First-principles data

Ta2VMnCo2 (space group C2/m) / optPBE-vdW / unit-cell volume: 161.2 Å³ / number of atoms in the cell: 12
SbI$_{3}$ (antimony triiodide) (space group P6$_{3}$) / PET-OMat-S+D3(BJ) (machine-learned potential) / unit cell volume (Z = 2): 324.6 Å³
La$_{3}$SnO (space group Pm-3m) / AM05 / conventional cell volume (Z = 1): 124.4 Å³
WMo (space group Cmme) / EAM (force field) / volume of the unit cell (8 atoms): 126.2 Å³
InBN$_{2}$ (space group P-4m2) / optB88-vdW / cell volume V (Z = 1): 40.64 Å³ / volume per atom: 10.16 Å³
Ta$_{2}$CN (space group Cm) / r2SCAN / conventional cell volume: 355.1 Å³ / number of formula units Z: 8
B2 ScAg (space group Pm-3m) / PBEsol / conventional cell volume: 38.78 Å³ / number of formula units Z: 1
CoRuNi$_{16}$ (space group C2/m) / MACE-MPA-0 (machine-learned potential) / cell volume: 401.2 Å³ / number of atoms in the cell: 36 / volume per atom: 11.14 Å³